First-principles data

Nb3Au2S6Te in P-62m
functional: WC
conventional cell volume (Z = 1): 224.5 Å³

PdBaAs2 in Cmcm
functional: r²SCAN+rVV10
conventional cell volume: 418.7 Å³
number of atoms in the cell: 16

LaRh2Pt3 in Cmmm
functional: DFT (r2SCAN)
conventional cell volume (12 atoms): 217.4 Å³

Nb7TaLi8O24 in R3
functional: hybrid DFT (HSE06)
conventional cell volume (hexagonal axes): 1262 Å³
number of atoms in the cell: 120

Zn2Cd3Te5 in Cm
functional: Stillinger-Weber (force field)
conventional cell volume (20 atoms): 632.3 Å³

Ga4SnTe7 in Pc
functional: DFT (PBEsol)
conventional cell volume (24 atoms): 787.6 Å³
volume per atom: 32.82 Å³

Y16C7SbS8 in P-1
functional: hybrid DFT (HSE06)
conventional cell volume: 630.1 Å³
number of atoms in the cell: 32

NaPd3H2 in Cmmm
functional: r²SCAN+rVV10
conventional cell volume (Z = 2): 134.8 Å³
volume per atom: 11.23 Å³